Calculated properties

r²SCAN+rVV10 run on CeBiOS2 (space group P4/nmm) finished: saturation magnetisation μ_0M_s = 0.085 T, spin polarisation at the Fermi level = 79 %
r²SCAN run on Ni-Ru-Al compound Ni₃Ru₂Al₆ (space group No. 71) finished: B_0 = 169 GPa
r²SCAN run on V-Cr-Mn compound V₃CrMn₂ (space group No. 123) finished: unscreened free-electron (Drude) plasma energy = 4.46 eV, unscreened plasma energy (minimum over polarisation directions) = 4.26 eV, lowest bulk plasmon energy = 10.13 eV, absorptance averaged over the solar spectrum in the opaque limit = 44 %, visible light transmittance of a 10 nm film = 21 %, hyperbolic spectral bandwidth Δ(ħω) = 0.00 eV
LDA run on magnesium zinc oxide (Mg₂ZnO₃) (space group No. 9) finished: enthalpy of formation = -2.35 eV/atom